First-principles data

PET-OMat-S (machine-learned potential) gives Ge2HfNi2Si2Zr3 (#8) a unit-cell volume of 327.9 Å³ and a number of formula units Z of 2.
r2SCAN gives Fe6Ga6La (#71) a unit cell volume of 385.8 Å³ and a number of atoms in the cell of 26.
MACE-MPA-0 (machine-learned potential) gives AuCu2 (Cmcm) a unit cell volume of 169.8 Å³, a number of atoms in the cell of 12 and a volume per atom of 14.15 Å³.
HSE06 gives NbO7Sc2V (#8) a volume of the conventional unit cell (22 atoms) of 297.0 Å³.